With r2SCAN, we obtain for BaSrF2 (C2/m) a unit cell volume of 227.1 Å³, a number of atoms in the cell of 8 and a volume per atom of 28.39 Å³.
Calculations on 1T-TiSe2 with r2SCAN+rVV10 yield a unit cell volume (3 atoms) of 66.21 Å³.
Calculations on orthorhombic Hf2NbTa2C5 (Imm2) with PBE yield a unit cell volume of 234.9 Å³ and a number of atoms in the cell of 20.
With r2SCAN+rVV10, we obtain for rhombohedral HgGa4Sb4Te (R3m) a unit cell volume (hexagonal axes) of 886.5 Å³ and a number of formula units Z of 3.